| Crystal | Symmetry | Theory | Atomic volume predicted by a machine-learning interatomic potential [Å³ per atom] | Formation energy predicted by a machine-learning potential [eV per atom] | MLIP-predicted energy above the convex hull of competing phases [meV per atom] |
|---|---|---|---|---|---|
| Sc₃CuN | Pm-3m, #221 | the learned potential PET-MAD, at its own relaxed structure and not DFT's | 16.46 | -0.962 | 44 |
| Li₂Ag₂GeS₄ | Pban, #50 | the learned potential PET-MAD, at its own relaxed structure and not DFT's | 23.33 | -0.692 | 46 |